First-principles data

DFT-r2SCAN predicts that YBiO₄ in P2₁/c has a volume of the conventional unit cell (24 atoms) of 322.1 Å³. DFT-HSE06 gives Sc₄CuAg₃O₈ in R-3m a volume of the unit cell (hexagonal axes) of 656.5 Å³ and a number of atoms in the cell of 48. DFT-PBEsol gives NiRuGe2 in P21/m a volume of the unit cell (8 atoms) of 108.0 Å³. DFT-r2SCAN predicts that Ce2Pt3Ge5 in Ibam has a cell volume V (40 atoms) of 772.0 Å³ and a volume per atom of 19.30 Å³. DFT-r2SCAN gives cubic RuSe₂ a conventional cell volume of 212.9 Å³, a number of formula units Z of 4 and a volume per atom of 17.74 Å³. DFT-r2SCAN gives Ti4Mn4Al in I4mm a unit cell volume (Z = 2) of 254.3 Å³. MACE-MPA-0 (machine-learned potential) predicts that ThFe2Si2 in I4/mmm has a unit cell volume of 156.3 Å³ and a number of atoms in the cell of 10. DFT-PBE predicts that CaCdC₂O₆ in R-3 has a unit-cell volume (hexagonal axes, 30 atoms) of 371.5 Å³. r2SCAN+rVV10 predicts that Ba₃U₂PuS₉ in C2/m has a unit cell volume of 849.3 Å³ and a number of atoms in the cell of 30. DFT-r2SCAN predicts that Li2La3Al9 in Immm has a cell volume V (28 atoms) of 596.1 Å³. DFT-PBEsol predicts that Sc4Ir7Co in C2/m has a unit-cell volume (Z = 2) of 382.3 Å³. DFT-PBEsol gives InB₅As₆ in Cm a volume of the unit cell (24 atoms) of 374.9 Å³ and a volume per atom of 15.62 Å³. rigid-ion Morse (force field) gives Mg₂TiSnO₆ in R3 a unit cell volume (hexagonal axes, 30 atoms) of 330.0 Å³ and a volume per atom of 11.00 Å³. PET-OMat-S (machine-learned potential) gives TaMn₂B₄ in Immm a conventional cell volume (14 atoms) of 123.1 Å³. DFT-r2SCAN gives Sc3CdC2 in P63/mmc a conventional cell volume (12 atoms) of 206.3 Å³. DFT (LDA) gives C54 TiSi₂ in Fddd a cell volume V of 325.3 Å³, a number of formula units Z of 8 and a volume per atom of 13.55 Å³.